DFT results

Compound & Symmetry & Method & Energy separation of the spin-split valence bands [meV] & Linear-in-k valence-band spin-splitting parameter [eV Å] & Energy separation of the spin-split conduction bands [meV] & Spin-splitting parameter α of the conduction band [eV Å] \\
\hline
CsAgCu$_2$S$_2$ & C2/m, #12 & r2SCAN with spin–orbit coupling & 0.00 & 0.00 & 0.00 & 0.00 \\